Simulation summary

compound	symmetry	case	functional	remark	result
Fe3N2	I4/mmm	-	rev-vdW-DF2	not the ground state	magnetization M 0.0 μB per atom
BiO12Y6	R-3	-1.6% strain applied along the [0001] axis	r2SCAN	-	wavenumber of the lowest-lying optical phonon at the Brillouin zone centre (negative if imaginary) 126.7 1/cm
NbS5Te3W3	P3m1	biaxially strained by +3% in the (0001) plane, cell otherwise fixed	rev-vdW-DF2	-	D(E) averaged from about 0.4 eV below to about 0.4 eV above E_F 0.273 states/eV per atom; elastic strain energy 22.40 meV atom⁻¹; mean in-plane stress σ_∥ (positive = tensile) 5.733 GPa
Y4RhSb	P21/m	-	r2SCAN	-	number of electrons in occupied 5p states per Sb atom 3.9; band center ε_5p − E_F of occupied Sb states -2.97 eV
AgCe2CsS5	I4/mcm	-	HSE06	-	calculated lowest direct bandgap 1.17 eV; calculated E_gap with SO coupling 0.99 eV
MgPd3	P63/mmc	-	r2SCAN	-	Re ε_r at 633 nm wavelength -5.0; imaginary permittivity ε″ at 633 nm 19
Rb4S13Tc6	C2/c	-	r2SCAN	-	second-order elastic constant C46 0.2 GPa
orthorhombic calcium stannate	-	Li atom occupying a Ca lattice site	r2SCAN with HSE06 band edges	-	ε(-/0) − E_v 1.20 eV; E_c − ε(-/0) 2.99 eV
HfSb	P213	-	r2SCAN	-	modulus of rigidity (G) 59.5 GPa; modulus of elasticity 153 GPa; Poisson ratio (ν) 0.28; calculated density 11.3 g/cm^3; bulk modulus B 117 GPa; Ranganathan–Ostoja-Starzewski anisotropy index 0.35
VMo2Se2S4	P3m1	-	r2SCAN+rVV10	-	magnetization M 0.1 μB per atom
Cl9CsW3	P-3	300 K	r2SCAN+U+rVV10	-	a-axis phonon thermal conductivity κ_ph 0.69 W m-1 K-1; κ_L along b 0.69 W m-1 K-1; c-axis phonon thermal conductivity k_ph 0.57 W m-1 K-1
K4OBr2	I4/mmm	(100) surface, 12.8 Å film	HSEsol+SOC	-	calculated energy band gap 2.1 eV
C3HfNbTa2	R3m	-	SevenNet-l3i5 (machine-learned potential)	without LO-TO splitting	highest optical phonon frequency at Γ 615 1/cm
F8Na3Pu2	Cmmm	-	r2SCAN+U	-	Pu 6d PDOS at E_F (states/eV/Pu atom) 0.043; Pu 5f PDOS at E_F (states/eV/Pu atom) 2.58; F 2p PDOS at E_F (states/eV/F atom) 0.013
Cd4Hg4PoTe7	F-43m	-	HSE06 with spin-orbit coupling	-	Weyl node separation (nodes closest to E_F, HSE06) 0.00 Å⁻¹; common logarithm of the number of conduction electrons per cubic centimetre at 300 K at the HSE06 level 17.2
Li3VSe2Te2	Cmm2	-	HISS	-	average volume per atom 33 Å3/atom